DFT results

At the r2SCAN level, In₄SnC₂Te in P-6m2 shows a density of 7.512 g/cm³, a mean distance to the nearest neighbour of 2.591 Å, a lattice constant a of 3.600 Å, a lattice constant c of 14.37 Å and a mean distance from the Te site to its 6 nearest neighbours of 3.123 Å. At the r2SCAN level, Sr₃Mg₂Cu₂P₄ in P-3m1 shows a mean phonon frequency (Sr) of 119 cm-1, a mean phonon frequency (Mg) of 262 cm-1, a mean phonon frequency (Cu) of 128 cm-1 and a mean phonon frequency (P) of 241 cm-1.